DFT results

Task: estimate the r²SCAN result for K2Pu2F7 (space group Cmmm).
Answer: nearest neighbours (Pu–F) 2.38 Å and nearest neighbours (K–F) 2.55 Å